First-principles data

Crystal, Space group, Functional, Result
NpKRb₂Se₄, #10, r2SCAN+rVV10, mh* along b 1.7 mₑ; hole effective mass mh* at 6° to the [101] axis 13 mₑ; hole effective mass mh* at 8° to the [101̄] axis 33 mₑ
U₂PaK₂S₆, #12, r2SCAN+rVV10, hole band mass in a direction inclined at 2° to [100] 8.5 mₑ; mh* along b 9.5 mₑ; hole effective mass at 2° from the normal to the ab plane 48 mₑ
LuSeBr, #59, r2SCAN+rVV10, mh* along a 0.34 mₑ; mh* along b 0.69 mₑ
AlNdBa₂O₅, #4, r2SCAN meta-GGA, mh* along b 4.2 mₑ; hole band mass in a direction inclined at 16° to [100] 31 mₑ
C₁₀H₂₀CuN₂O₄, #1, r2SCAN+rVV10, hole effective mass mh* at 19° to the [11̄0] axis 4.8 mₑ; hole band mass in a direction inclined at 19° to [100] 20 mₑ
MnNaRb₂F₆, #139, r2SCAN+U, basal-plane hole effective mass 16 mₑ; mh* (∥ c) 6.4 mₑ
Al₂MnI₄Br₄, #12, r2SCAN+U+rVV10, hole effective mass mh* at 17° to the [101̄] axis 3.5 mₑ; mh* along b 7.1 mₑ; hole effective mass mh* at 23° to the [101] axis 33 mₑ
Cr₄OF₁₁, #1, r2SCAN+U, hole effective mass mh* at 3° to the [11̄0] axis 4.2 mₑ
CdGe₂O₅, #2, r2SCAN meta-GGA, hole effective mass mh* at 18° to the [111̄] axis 2.9 mₑ; hole effective mass mh* at 9° to the [11̄0] axis 8.2 mₑ; hole effective mass at 20° from the normal to the ab plane 9.9 mₑ
C22H44N2O4, P-1, r2SCAN+rVV10, hole effective mass mh* at 12° to the [110] axis 1.7 mₑ; hole effective mass mh* at 8° to the [11̄0] axis 14 mₑ
MnW₃P₆O₂₄, #146, r2SCAN+U, basal-plane hole effective mass 11 mₑ; mh* (∥ c) 6.6 mₑ
MoTaBa₂N₅, #36, r2SCAN meta-GGA, mh* (∥ c) 1.4 mₑ; mh* along a 1.8 mₑ; mh* along b 7.7 mₑ
ScTl₂RbBr₆, #148, r2SCAN+rVV10, basal-plane hole effective mass 1.7 mₑ; mh* (∥ c) 10 mₑ
AgGeF₅, #15, r2SCAN meta-GGA, hole effective mass at 8° from the normal to the ab plane 20 mₑ; mh* along b 25 mₑ; hole band mass in a direction inclined at 8° to [100] 48 mₑ
PaCs₂SI₅, #107, r2SCAN+rVV10, basal-plane hole effective mass 2.1 mₑ; mh* (∥ c) 0.82 mₑ
olivine-type SmNaGeO₄, -, r2SCAN meta-GGA, mh* along b 1.4 mₑ; mh* (∥ c) 4.4 mₑ
K₃CmSi₂O₇, #194, r2SCAN meta-GGA, basal-plane hole effective mass 7.3 mₑ; mh* (∥ c) 5.2 mₑ
PuSrNa₂Br₈, #10, r2SCAN+rVV10, hole effective mass mh* at 11° to the [101] axis 2.4 mₑ; hole effective mass mh* at 10° to the [101̄] axis 14 mₑ
Pb₂CaI₆, #166, r2SCAN+rVV10, basal-plane hole effective mass 2.7 mₑ; mh* (∥ c) 1.6 mₑ
IrAuF₆, #2, r2SCAN+rVV10, hole effective mass mh* at 2° to the [11̄1] axis 1.5 mₑ; hole effective mass mh* at 13° to the [111̄] axis 8.5 mₑ; hole effective mass mh* at 19° to the [11̄1̄] axis 19 mₑ
LiKS₂O₇, #2, r2SCAN meta-GGA, hole effective mass at 4° from the a* axis 3.6 mₑ; hole mass mh at 2° off the b-axis 24 mₑ
NaHoCl4, P2/c, r2SCAN+rVV10, hole band mass in a direction inclined at 20° to [100] 2.3 mₑ; hole effective mass at 20° from the normal to the ab plane 10 mₑ; mh* along b 18 mₑ
PuK₂CsO₅, #71, r2SCAN meta-GGA, mh* along b 3.1 mₑ; mh* (∥ c) 5.5 mₑ; mh* along a 7.5 mₑ
Fe₂K₂Br₇, #2, r2SCAN+U+rVV10, mh* along a 14 mₑ